When Al4PAsSb2 [R3m, rhombohedral] is calculated with rev-vdW-DF2, the unit cell volume (hexagonal axes) is 618.0 Å³ and the number of atoms in the cell is 24.

We ran r2SCAN on VHfScSiO8 [I-4m2, tetragonal] and found that its volume of the unit cell is 268.3 Å³, its number of formula units Z is 2 and its volume per atom is 11.18 Å³.

When Cu2NiRu [Cm, monoclinic] is calculated with PET-OMat-S (machine-learned potential), the unit-cell volume is 97.48 Å³ and the number of formula units Z is 2.

We ran r²SCAN+SOC on Hf4BN3 [Pm-3m] and found that its conventional cell volume (8 atoms) is 96.59 Å³ and its volume per atom is 12.07 Å³.